Calculated properties

When β-copper(I) chloride is calculated with r2SCAN meta-GGA, the net moment is 0.00 μB/formula unit. We ran r2SCAN meta-GGA on Cr3H2O8Os (space group C2/m, no. 12) and found that its net moment is 6.00 μB/formula unit. We ran HSEsol on O8S2Si (space group Pnnm, no. 58) and found that its magnetic moment is 0.00 μB/formula unit. When Cr2MnS2Se2 (space group F-43m, no. 216) is calculated with r2SCAN meta-GGA, the magnetic moment is 6.00 μB/formula unit. We ran GGA-PBEsol on La2Te (space group R-3m, no. 166) and found that its magnetic moment is 0.00 μB/formula unit. We ran r2SCAN meta-GGA on Al2GaV (space group P4/nmm, no. 129) and found that its net moment per formula unit is 0.00 μB. We ran r2SCAN+rVV10 on KLiO5Si2 (space group P2_1, no. 4) and found that its magnetic moment is 0.00 μB per formula unit. We ran PBEsol+U on SrFeF6 (space group R-3) (remark: another spin order may be lower) and found that its net magnetic moment is 4.0 μB per formula unit. We ran r2SCAN meta-GGA on GeMnO4Tl (space group Pnma, no. 62) (remark: another spin order may be lower) and found that its net moment is 4.68 μB per formula unit. When FeK2O4Tl (space group I-4, no. 82) is calculated with HSE06 hybrid DFT (remark: not the ground state), the net magnetic moment is 5.00 μB/formula unit. When BBeFO2 (space group P2_1, no. 4) is calculated with r2SCAN meta-GGA, the net moment is 0.00 μB per formula unit. We ran r2SCAN meta-GGA on HfCo4Zn8 (space group I4/mmm) and found that its total spin moment per formula unit is 5.84 μB. We ran r2SCAN+rVV10 on Mn5Ta (space group P-62m, no. 189) (remark: another spin order may be lower) and found that its net magnetic moment is 17.37 μB/formula unit. When CdGe4Ni3S8 (space group Pm, no. 6) is calculated with GGA-PBE (remark: another spin order may be lower), the magnetic moment is 1.08 μB/formula unit. We ran r2SCAN meta-GGA on Fe2AlB2 (space group Cmmm) and found that its magnetic moment per formula unit is 2.99 μB. When Cu7Co (space group Pmmm) is calculated with GGA-PBE (remark: another spin order may be lower), the total magnetic moment is 1.49 μB/formula unit. When CoNiRu (space group I4mm, no. 107) is calculated with GGA-PBE (remark: doubtful; another spin order may be lower), the total magnetic moment per formula unit is 1.26 μB. We ran r2SCAN meta-GGA on CoNi2Ti (space group Amm2, no. 38) and found that its total spin moment per formula unit is 0.90 μB. We ran r2SCAN meta-GGA on HIrLaSi (space group P4/nmm, no. 129) and found that its net moment is 0.00 μB per formula unit. When CdK2O2 (space group Pbcn, no. 60) is calculated with r2SCANh, the total magnetic moment is 0.00 μB/formula unit. When Cr4Fe (space group I4/m, no. 87) is calculated with r2SCAN meta-GGA (remark: another spin order may be lower), the magnetic moment is 2.37 μB/formula unit. We ran r2SCAN+U on I8NpPb2Rb (space group P2/m, no. 10) and found that its magnetic moment is 4.00 μB/formula unit. When Se2TeZn3 (space group Cc, no. 9) is calculated with r2SCAN+rVV10, the total magnetic moment per formula unit is 0.00 μB. When AsRhSb (space group P2_1/c, no. 14) is calculated with r2SCAN+rVV10, the magnetic moment per formula unit is 0.00 μB. When O4Pb2Ti (space group Pnma, no. 62) is calculated with r2SCANh, the magnetic moment is 0.00 μB/formula unit. We ran GGA-PBEsol on AlCo2Mo (space group Fm-3m, no. 225) and found that its total spin moment is 2.56 μB/formula unit. When O6PbRuSrZr (space group I-4, no. 82) is calculated with GGA-PBEsol (remark: another spin order may be lower), the net magnetic moment is 2.0 μB per formula unit. When In3O12Sn3Zr (space group R3, no. 146) is calculated with r2SCAN meta-GGA, the total magnetic moment is 0.00 μB per formula unit. We ran r2SCAN meta-GGA on Be2Rh7Th3 (space group R-3m, no. 166) and found that its magnetic moment is 0.00 μB/formula unit. We ran r2SCAN meta-GGA on Ag2Ba3Ga4 (space group C2/m, no. 12) and found that its magnetic moment per formula unit is 0.00 μB. We ran r2SCAN meta-GGA on DyScS3 (space group Pnma) (remark: 4f moments left out) and found that its magnetic moment is 0.00 μB/formula unit. When CaO4Sr3 (space group Cmmm, no. 65) is calculated with r2SCAN meta-GGA, the total spin moment is 0.00 μB/formula unit.